r2SCAN+rVV10 run on PbV2O7 (R-3) finished: density = 4.12 g/cm³, cohesive energy = 5.33 eV/atom
r2SCAN+rVV10 run on mercury monoxide (I4/m, no. 87) finished: density = 9.93 g/cm³, energy above competing phases = 98 meV/atom, cohesive energy = 2.15 eV/atom; vs experiment: HgO (Pnma): density = 11.14 g/cm³ (293 K, red form), cohesive energy = 401.32 kJ/mol (enthalpy of atomisation at 298.15 K)
r2SCAN+rVV10 run on CsScBr₃ (P6₃/mmc, no. 194) finished: density = 4.36 g/cm³, energy above competing phases = -3 meV/atom, cohesive energy = 3.83 eV/atom, states at Fermi level = 0.38 per eV per atom
r2SCAN run on fluorite-type scandium(II) hydride (Fm3̄m, no. 225) finished: density = 2.89 g/cm³, energy above competing phases = -33 meV/atom, cohesive energy = 3.64 eV/atom, states at Fermi level = 0.22 per eV per atom; vs experiment: density = 2.851 g/cm³ (X-ray)